DFT results

hexagonal Hf₄SnC₂S in P-6m2 by r²SCAN => states at the Fermi level 0.33 per eV per atom
tetragonal HfPtCuIn in P4/nmm by r²SCAN => density of states within about 0.4 eV of the Fermi level 0.294 states/eV per atom